GGA-PBE predicts that tetragonal PtCuAl₄ intermetallic in I422 has a volume of the unit cell (12 atoms) of 188.4 Å³.
r2SCANh predicts that orthorhombic rubidium gold oxide (RbAuO₂) in Pmn2₁ has a unit-cell volume of 133.4 Å³ and a number of formula units Z of 2.
GGA-PBEsol gives hexagonal Ni₂GaAl intermetallic in P6₃/mmc a volume of the conventional unit cell of 100.8 Å³ and a number of formula units Z of 2.
r2SCAN+D4 gives Si(NH3)H3I in Pmn21 a volume of the unit cell (Z = 2) of 250.0 Å³.
r²SCAN gives orthorhombic ammonium beryllium phosphate in Pna2₁ a cell volume V (Z = 4) of 369.6 Å³.
GGA-PBEsol gives Ba3ZrTi2Se9 in P4mm a unit cell volume of 390.7 Å³, a number of atoms in the cell of 15 and a volume per atom of 26.05 Å³.
OFR2 predicts that Mo2Fe3Si in R-3m has a cell volume V (hexagonal axes, 18 atoms) of 220.3 Å³ and a volume per atom of 12.24 Å³.
r²SCAN gives monoclinic LiCmO₂ in P2₁/c a unit cell volume of 193.1 Å³ and a number of atoms in the cell of 16.